magnesium indium aluminum telluride (MgInAlTe4) (I-4) was studied in r²SCAN+rVV10, where its S_vib at 50 K equals 53.9 J/(mol K), its S_vib at 100 K equals 121.8 J/(mol K), its S_vib at 200 K equals 219.1 J/(mol K), its S_vib at 298 K equals 282.8 J/(mol K), its S_vib at 600 K equals 401.8 J/(mol K) and its S_vib at 1000 K equals 490.0 J/(mol K). Zr2NiRuBi2 intermetallic (I-42d) was studied in r2SCAN, where its S_vib at 50 K equals 21.6 J/(mol K), its S_vib at 100 K equals 72.6 J/(mol K), its S_vib at 200 K equals 156.0 J/(mol K), its S_vib at 298 K equals 211.8 J/(mol K), its S_vib at 600 K equals 313.8 J/(mol K) and its S_vib at 1000 K equals 389.4 J/(mol K). manganese aluminum chromium sulfide (MnAlCr4S8) (F-43m) was studied in r2SCAN, where its S_vib at 50 K equals 17 J/(mol K), its S_vib at 100 K equals 80 J/(mol K), its S_vib at 200 K equals 225 J/(mol K), its S_vib at 298 K equals 342 J/(mol K), its S_vib at 600 K equals 568 J/(mol K) and its S_vib at 1000 K equals 743 J/(mol K). Within r2SCAN, SrMnAsF (P4/nmm) is found to have a S_vib at 50 K of 11.6 J/(mol K), a S_vib at 100 K of 41.2 J/(mol K), a S_vib at 200 K of 92.8 J/(mol K), a S_vib at 298 K of 128.8 J/(mol K), a S_vib at 600 K of 196.0 J/(mol K) and a S_vib at 1000 K of 246.4 J/(mol K). Na2UO2(BO3) (Cmcm) was studied in r²SCAN+U, where its S_vib at 50 K equals 20.7 J/(mol K), its S_vib at 100 K equals 65.7 J/(mol K), its S_vib at 200 K equals 146.7 J/(mol K), its S_vib at 298 K equals 208.8 J/(mol K), its S_vib at 600 K equals 338.4 J/(mol K) and its S_vib at 1000 K equals 445.5 J/(mol K). platinum gallium chromium oxide (Pt2GaCrO8) (Cmmm) was studied in r2SCAN, where its S_vib at 50 K equals 7 J/(mol K), its S_vib at 100 K equals 37 J/(mol K), its S_vib at 200 K equals 116 J/(mol K), its S_vib at 298 K equals 191 J/(mol K), its S_vib at 600 K equals 364 J/(mol K) and its S_vib at 1000 K equals 506 J/(mol K). potassium iron oxide (K3FeO2) (P41212) was studied in r2SCAN, where its S_vib at 50 K equals 30.6 J/(mol K), its S_vib at 100 K equals 84.0 J/(mol K), its S_vib at 200 K equals 162.6 J/(mol K), its S_vib at 298 K equals 214.8 J/(mol K), its S_vib at 600 K equals 313.2 J/(mol K) and its S_vib at 1000 K equals 388.2 J/(mol K). MnCrO4 (Cmcm) was studied in r²SCAN+U, where its S_vib at 50 K equals 7.2 J/(mol K), its S_vib at 100 K equals 28.8 J/(mol K), its S_vib at 200 K equals 76.8 J/(mol K), its S_vib at 298 K equals 117.0 J/(mol K), its S_vib at 600 K equals 204.0 J/(mol K) and its S_vib at 1000 K equals 275.4 J/(mol K). Sc2O2Se (P63/mmc) was studied in r2SCAN, where its S_vib at 50 K equals 4.0 J/(mol K), its S_vib at 100 K equals 21.5 J/(mol K), its S_vib at 200 K equals 66.0 J/(mol K), its S_vib at 298 K equals 103.5 J/(mol K), its S_vib at 600 K equals 181.5 J/(mol K) and its S_vib at 1000 K equals 243.0 J/(mol K). NbGe2 (niobium digermanide) (P6222) was studied in r2SCAN, where its S_vib at 50 K equals 5.1 J/(mol K), its S_vib at 100 K equals 25.8 J/(mol K), its S_vib at 200 K equals 64.5 J/(mol K), its S_vib at 298 K equals 91.8 J/(mol K), its S_vib at 600 K equals 142.2 J/(mol K) and its S_vib at 1000 K equals 180.0 J/(mol K). Within r²SCAN+U+rVV10, Ni(H2PO4)2·2H2O (P21/c) is found to have a S_vib at 50 K of 19 J/(mol K), a S_vib at 100 K of 65 J/(mol K), a S_vib at 200 K of 164 J/(mol K), a S_vib at 298 K of 252 J/(mol K), a S_vib at 600 K of 470 J/(mol K) and a S_vib at 1000 K of 676 J/(mol K). Within r²SCAN+rVV10, Ba2GeTe2Se2 (P21/m) is found to have a S_vib at 50 K of 65.1 J/(mol K), a S_vib at 100 K of 147.0 J/(mol K), a S_vib at 200 K of 252.7 J/(mol K), a S_vib at 298 K of 318.5 J/(mol K), a S_vib at 600 K of 438.9 J/(mol K) and a S_vib at 1000 K of 527.8 J/(mol K).